Task: estimate the DFT (r2SCAN) result for Zr3Ca2O8 (R-3m, rhombohedral).
Answer: formation energy -3.56 eV/atom

Experiment gives NaSbF6 (Fm-3m) a formation enthalpy of -2060 kJ/mol (298 K).
Q: What does DFT (r2SCAN) give for NaSbF6 (Fm-3m, cubic)?
A: The formation energy is -2.73 eV/atom.

Q: What does MACE-MPA-0 (machine-learned potential) give for GaAuGeTe2Se2 (C2, monoclinic)?
A: The formation energy is -0.25 eV/atom.

Q: What does r²SCAN+D3(BJ) give for Al4SbAsBi2 (P-4m2) (2 + 2 superlattice) (remark: doubtful: it includes the strain energy of another functional's geometry)?
A: The formation energy is -0.16 eV/atom.

Q: What does DFT (PBEsol) give for Ta4As3P (C2)?
A: The formation energy is -0.69 eV/atom.

Task: estimate the DFT (r2SCAN) result for CsLiMoO4 (F-43m).
Answer: formation energy -2.32 eV/atom

Task: estimate the rev-vdW-DF2 result for TlSc2AsSe2 (P-3m1).
Answer: formation energy -1.33 eV/atom

Q: What does DFT (PBEsol) give for B2AsBi (P-4m2, tetragonal)?
A: The formation energy is 0.48 eV/atom.

Task: estimate the DFT (PBEsol) result for Hg4LaCa (P6/mmm, hexagonal).
Answer: formation energy -0.57 eV/atom

Task: estimate the r²SCAN+rVV10 result for SnHgAg2Te4 (I-4, tetragonal).
Answer: formation energy -0.14 eV/atom

Task: estimate the DFT (r2SCAN) result for NaAsTe2 (C2/c, monoclinic).
Answer: formation energy -0.44 eV/atom

Q: What does r²SCAN+rVV10 give for NbTaN2Cl2 (Pmmn, orthorhombic)?
A: The formation energy is -1.41 eV/atom.

Task: estimate the DFT (r2SCAN) result for Pa2NiSbP (P63/mmc).
Answer: formation energy -0.87 eV/atom

Q: What does r²SCAN+rVV10 give for AlRbSi (P63/mmc, hexagonal)?
A: The formation energy is -0.08 eV/atom.

In the lab, MgSO4 (Cmcm) shows a formation enthalpy of -1284.9 kJ/mol, or -2.2195 eV/atom (298 K).
Q: What does r²SCAN+rVV10 give for alpha-MgSO4?
A: The formation energy is -2.18 eV/atom.

Task: estimate the DFT (r2SCAN) result for InNa3P2 (P21/c, monoclinic).
Answer: formation energy -0.54 eV/atom